According to r2SCAN+rVV10, the monoclinic MgV$_{2}$O$_{6}$(001)/tetragonal GeO$_{2}$(101) interface has a work of separation of 1.34 J/m^2, a shortest interatomic distance across the interface of 1.85 Å and an interface dipole of -2.02 eV.
According to r2SCAN+rVV10, the tetragonal Sr$_{4}$P$_{2}$O(101)/tetragonal SnO$_{2}$(100) interface, fit 2 has a work of separation of 1.19 J/m^2, a shortest interatomic distance across the interface of 2.43 Å and an interface dipole of -3.45 eV.
According to r2SCAN+rVV10, the Al$_{2}$O$_{3}$(11$\bar{2}$0) (corundum structure)/Ni(111) interface (remark: this method failed a lab check: a work of adhesion's change between two substrates) has a work of separation of 1.53 J/m^2, an effective work of adhesion min(W$_{sep}$, 2γ_metal) of 1.53 J/m^2 and a wetting angle θ of 112 degrees. Measurements on Ni on Al2O3 find a work of adhesion of 0.435 J/m² (polycrystal, solid metal, sintered at 1000 C in H2).
At the r2SCAN+rVV10 level, the cubic HoMg(100)/W(110) [Im$\bar{3}$m] interface, fit 2 shows a work of separation of 3.28 J/m^2, a shortest interatomic distance across the interface of 2.87 Å and a Φ(HoMg) − Φ(W) of -1.94 eV.
According to r2SCAN+rVV10, the cubic SiC$_{2}$N$_{4}$(110)/cubic Ag$_{2}$O(110) interface has a work of separation of 0.26 J/m^2, a shortest interatomic distance across the interface of 2.23 Å and an interface dipole of 0.88 eV.
At the r2SCAN+rVV10 level, CuPd(110) on W2C(111) (ζ-Fe2N structure) shows a work of separation of 3.42 J/m^2, an effective work of adhesion min(W$_{sep}$, 2γ_metal) of 3.42 J/m^2, a wetting angle θ of 41 degrees and a film–substrate separation of 1.69 Å.
According to r2SCAN+rVV10, the cubic LuS(100)/trigonal Ta$_{2}$C(0001) interface has a work of separation of 2.50 J/m^2, a shortest interatomic distance across the interface of 2.58 Å and a Φ(LuS) − Φ(Ta$_{2}$C) of -2.56 eV.
At the r2SCAN+rVV10 level, the orthorhombic Nb$_{3}$B$_{4}$(001)/cubic K$_{2}$PdCl$_{6}$(110) interface (remark: this method failed a lab check: work of separation) shows a work of separation of 2.53 J/m^2.